Calculated properties

With r²SCAN, we obtain for strontium yttrium palladium germanide (Sr2YPd4Ge3) (space group P-4m2, #115) a cell volume V of 211.5 Å³ and a number of atoms in the cell of 10.

Calculations on TiIrCuGa (space group F-43m) with r²SCAN yield a cell volume V (16 atoms) of 223.3 Å³ and a volume per atom of 13.96 Å³.

Calculations on intermetallic MnPdCo3Ni3 (space group Pm, #6) with PET-OMat-S (machine-learned potential) yield a cell volume V (Z = 1) of 93.60 Å³.

With PET-OMat-S (machine-learned potential), we obtain for YReOs2Si2 (space group Cmmm) a cell volume V of 198.6 Å³ and a number of atoms in the cell of 12.

With PBE+D3(BJ), we obtain for Mo2S3Se (space group P3m1, #156) a cell volume V (6 atoms) of 107.1 Å³ and a volume per atom of 17.84 Å³.

Calculations on Ag3Si3AsH3I3 (space group P-1, #2) with r²SCAN yield a cell volume V of 672.6 Å³ and a number of atoms in the cell of 26.

Calculations on tungsten sulfide (WS2) (space group P-62c, #190) with r²SCAN+rVV10 yield a cell volume V (42 atoms) of 793.0 Å³.

With r²SCAN, we obtain for ScTi2N3 (space group Immm) a cell volume V of 120.2 Å³, a number of atoms in the cell of 12 and a volume per atom of 10.02 Å³.

With r²SCAN, we obtain for indium chromium telluride (In2CrTe4) (space group I4/m, #87) a cell volume V of 489.4 Å³, a number of formula units Z of 2 and a volume per atom of 34.96 Å³.

Calculations on Ca2Au4Al3Ge (space group P-4m2) with r²SCAN yield a cell volume V (10 atoms) of 201.7 Å³ and a volume per atom of 20.17 Å³.

Calculations on aluminum gallium antimonide (AlGaSb2) (space group P-4m2, #115) with GGA-PBEsol yield a cell volume V of 115.8 Å³, a number of formula units Z of 1 and a volume per atom of 28.95 Å³.

Calculations on Ti (space group P6/mmm, #191) with GGA-PBE yield a cell volume V (3 atoms) of 51.45 Å³.

Calculations on sodium vanadium oxide (NaV4O8) (space group Cm, #8) with r²SCAN+U yield a cell volume V (26 atoms) of 289.1 Å³.

With r²SCAN, we obtain for LaSBr (space group P-62m) a cell volume V (9 atoms) of 235.3 Å³ and a volume per atom of 26.15 Å³.

With r²SCAN+rVV10, we obtain for indium gallium aluminum phosphide (InGaAlP3) (space group P6_3mc, #186) a cell volume V of 263.3 Å³ and a number of atoms in the cell of 12.

With r²SCAN+rVV10, we obtain for cesium lithium hafnium selenide (CsLiHfSe3) (space group P2_1/m, #11) a cell volume V (Z = 2) of 336.7 Å³ and a volume per atom of 28.06 Å³.

With GGA-PBEsol, we obtain for BAl3Sb4 (space group R3m, #160) a cell volume V (hexagonal axes, Z = 3) of 632.3 Å³.

With GGA-PBEsol, we obtain for barium tin niobium oxide (BaSnNb2O6) (space group P4/mmm, #123) a cell volume V (10 atoms) of 133.0 Å³.

Calculations on YAlO3 perovskite with r²SCAN yield a cell volume V of 203.5 Å³ and a number of formula units Z of 4.

Calculations on Ti6CN5 (space group P-3m1) with GGA-PBE yield a cell volume V of 116.3 Å³ and a number of atoms in the cell of 12.

Calculations on scandium indium oxide (ScIn3O3) (space group P31m, #157) with r²SCAN yield a cell volume V (Z = 4) of 474.0 Å³ and a volume per atom of 16.93 Å³.

Calculations on LiF (space group Fm-3m) with r²SCAN+rVV10 yield a cell volume V (8 atoms) of 62.66 Å³.

With GGA-PBEsol, we obtain for intermetallic Zr6Ti4CuAg (space group I4/mmm, #139) a cell volume V of 456.9 Å³, a number of atoms in the cell of 24 and a volume per atom of 19.04 Å³.

With HSE, we obtain for Ba2TcO4 (space group I4/mmm) a cell volume V (14 atoms) of 215.5 Å³ and a volume per atom of 15.39 Å³.

Calculations on Ca2Sb2O7 (space group C2/m, #12) with r²SCAN yield a cell volume V (22 atoms) of 354.8 Å³.

Calculations on indium gallium aluminum phosphide (InGa2Al3P6) (space group P31m, #157) with LAK yield a cell volume V (12 atoms) of 260.9 Å³ and a volume per atom of 21.74 Å³.

With r²SCAN, we obtain for intermetallic PdCoNi4 (space group Pmmm, #47) a cell volume V (6 atoms) of 68.32 Å³.

With r²SCAN, we obtain for Gd2SbO2 (space group Cmce) a cell volume V (Z = 8) of 822.8 Å³ and a volume per atom of 20.57 Å³.

Calculations on Cd4SSe3 (space group Amm2, #38) with GGA-PBEsol yield a cell volume V (16 atoms) of 433.9 Å³ and a volume per atom of 27.12 Å³.

Calculations on Hg2Cd2SeSTe2 (space group Pmm2, #25) with PW91 yield a cell volume V of 524.4 Å³ and a number of formula units Z of 2.

With GGA-PBEsol, we obtain for scandium niobium nitride (ScNbN2) (space group P-3m1, #164) a cell volume V of 171.2 Å³ and a number of atoms in the cell of 16.

Calculations on paraelectric LiNbO3 (space group R-3c, #167) with r²SCAN yield a cell volume V (hexagonal axes) of 318.6 Å³ and a number of atoms in the cell of 30.